First-principles data

DFT-r2SCAN run on tetragonal thorium diarsenide(001) surface, As-terminated, with Th beneath finished: direction-averaged surface stress (tensile positive) = 2.4 N/m
DFT-r2SCAN run on tetragonal RuScSn(103) surface (I4/mmm), terminated by half a layer of Ru, with Sc beneath finished: direction-averaged surface stress (tensile positive) = 0.4 N/m